Formula, Space group, System, Theory, Result
(101) tetragonal Sr4Bi2O surface, I4/mmm, "terminated by SrO over Sr and, on the other side, terminated by Sr over Bi", r2SCAN+rVV10, averaged surface energy E_surf 0.78 J m-2; surface LUMO depth below the bulk conduction band minimum 0.24 eV; isotropic part of the mean tensile surface stress 0.1 N/m
(20-1) monoclinic Co5Ir surface, C2/m, "terminated by Co2Ir over Co and, on the other side, terminated by Co over Co and Co", r²SCAN, averaged surface energy E_surf 2.38 J m-2; isotropic part of the mean tensile surface stress 2.4 N/m
(001) tetragonal Tb2CoGa8 surface, P4/mmm, "terminated by TbGa over 2 Ga and, on the other side, terminated by 2 Ga over TbGa", r²SCAN, averaged surface energy E_surf 1.03 J m-2; isotropic part of the mean tensile surface stress 2.0 N/m
(100) cubic ScFe4Al surface, F-43m, "terminated by a half-occupied layer of Fe over Al and, on the other side, terminated by a half-occupied layer of Fe over Sc", r²SCAN, averaged surface energy E_surf 2.01 J m-2; isotropic part of the mean tensile surface stress 0.8 N/m
(0001) hexagonal Hf2Fe12P7 surface, P-6, "terminated by HfFe6P4 over HfFe6P3 and, on the other side, terminated by HfFe6P3 over HfFe6P4", r²SCAN, averaged surface energy E_surf 2.33 J m-2; isotropic part of the mean tensile surface stress -0.5 N/m
(011) orthorhombic Y3Ir2PdIn2Sn surface, Amm2, "terminated by YPdIn over Sn and, on the other side, terminated by In over Ir", r²SCAN, averaged surface energy E_surf 1.28 J m-2; isotropic part of the mean tensile surface stress 1.0 N/m
NdCu4Al8, I4/mmm, "(100) surface, ending in Al over Al and 4 Cu and, on the other side, ending in NdAl4 over Al", r²SCAN, averaged surface energy E_surf 1.09 J m-2; isotropic part of the mean tensile surface stress 2.3 N/m
(111) Cr3Si-type Mo3Pt surface, -, "terminated by 3 Mo over Pt and, on the other side, terminated by Pt over 3 Mo", r²SCAN, averaged surface energy E_surf 2.92 J m-2; isotropic part of the mean tensile surface stress 0.2 N/m
(011) orthorhombic Sr2Pt2Cd surface, Immm, "terminated by Cd over Pt and, on the other side, terminated by Pt over Sr", r²SCAN, averaged surface energy E_surf 0.79 J m-2; isotropic part of the mean tensile surface stress 0.5 N/m
(110) orthorhombic Fe14GaGe surface, Cmmm, "terminated by Fe3Ga over 4 Fe and, on the other side, terminated by 4 Fe over Fe3Ge", r²SCAN, averaged surface energy E_surf 2.35 J m-2; isotropic part of the mean tensile surface stress 1.7 N/m
(11-20) hexagonal Na2O2 surface, P-62m, "terminated by Na over 2 Na and 6 O and, on the other side, terminated by 2 Na over Na and 6 O", r²SCAN, averaged surface energy E_surf 0.63 J m-2; energy of filled surface states above the top of the valence band 0.14 eV; isotropic part of the mean tensile surface stress 0.3 N/m
Sr2RhIrO6, C2/m, "(001) surface, ending in O over Rh and, on the other side, ending in SrO over O and Ir", r²SCAN, averaged surface energy E_surf 1.56 J m-2; isotropic part of the mean tensile surface stress 0.1 N/m
(0001) rhombohedral AgInTeSe surface, R3m, "terminated by Ag over Te and, on the other side, terminated by Se over In", r2SCAN+rVV10, averaged surface energy E_surf 0.27 J m-2; isotropic part of the mean tensile surface stress -0.5 N/m
(0001) hP12-WB2 surface, P63/mmc, "terminated by W over B and, on the other side, terminated by 2 B over W", r²SCAN, averaged surface energy E_surf 2.95 J m-2; isotropic part of the mean tensile surface stress 8.5 N/m
(10-11) hexagonal Ba3In2Al3 surface, P63/mmc, "terminated by Ba (out of BaAl) over Al (out of BaAl) and Ba and, on the other side, terminated by Ba (out of BaAl) over Ba, Al (out of BaAl) and Ba", r²SCAN, averaged surface energy E_surf 0.68 J m-2; isotropic part of the mean tensile surface stress 0.5 N/m
(20-3) monoclinic Pb2CdO2Cl2 surface, C2/m, "terminated by Pb over O, Cl and O and, on the other side, terminated by Cl over Pb, Cd and O", r2SCAN+rVV10, averaged surface energy E_surf 0.39 J m-2; isotropic part of the mean tensile surface stress 0.2 N/m
(110) tetragonal Ba4HfTi3O12 surface, I4mm, "terminated by a half-occupied layer of O over Ba2Ti2O2 and, on the other side, terminated by a half-occupied layer of O over Ba2HfTiO2", r²SCAN, averaged surface energy E_surf 1.30 J m-2; energy of filled surface states above the top of the valence band 0.15 eV; isotropic part of the mean tensile surface stress -0.2 N/m
(100) tetragonal Pr9Ga4 surface, I4/m, "terminated by Pr over Pr and PrGa and, on the other side, terminated by Pr over PrGa", r²SCAN, averaged surface energy E_surf 0.95 J m-2; isotropic part of the mean tensile surface stress 0.9 N/m
(100) tetragonal ErCu4Al8 surface, I4/mmm, "terminated by ErAl4 over Al and, on the other side, terminated by Al over Al and 4 Cu", r²SCAN, averaged surface energy E_surf 1.10 J m-2; isotropic part of the mean tensile surface stress 2.4 N/m
(101) tetragonal Ti3Te surface, I-4, "terminated by Ti over Ti and Ti and, on the other side, terminated by Te over Te and Ti", r²SCAN, averaged surface energy E_surf 1.21 J m-2; isotropic part of the mean tensile surface stress 1.6 N/m
(01-12) rhombohedral Mg5Ta3N8 surface, R-3m, "terminated by Mg2Ta2N4 over Mg3TaN4 and, on the other side, terminated by Mg3TaN4 over Mg2Ta2N4", r²SCAN, averaged surface energy E_surf 1.28 J m-2; isotropic part of the mean tensile surface stress 3.2 N/m
(001) orthorhombic MgAg3Zn4 surface, Immm, "terminated by AgZn over 2 Zn and, on the other side, terminated by MgAg over AgZn", r²SCAN, averaged surface energy E_surf 0.96 J m-2; isotropic part of the mean tensile surface stress 0.9 N/m
(001) monoclinic Ba2Cd(HPO4)2(H2PO4)2 surface, P21/c, "terminated by O over O, Ba (out of BaO) and O and, on the other side, terminated by O (out of BaO) over 2 H", r²SCAN, averaged surface energy E_surf 0.66 J m-2; energy of filled surface states above the top of the valence band 0.27 eV; surface LUMO depth below the bulk conduction band minimum 0.80 eV; isotropic part of the mean tensile surface stress 0.8 N/m
Co2Sn3Te3, R-3, "(11-20) surface, ending in Te over Sn3Te2 and, on the other side, ending in 2 Sn over 2 Te", r²SCAN, averaged surface energy E_surf 0.90 J m-2; isotropic part of the mean tensile surface stress 0.1 N/m